Computed values

## Ge₃Si₅Sn₂ (#160), 4 GPa
r2SCAN+rVV10+SOC results
atomic volume: 22.3 Å^3/atom

## NiPRu (#129)
r²SCAN results
atomic volume: 12.8 Å^3/atom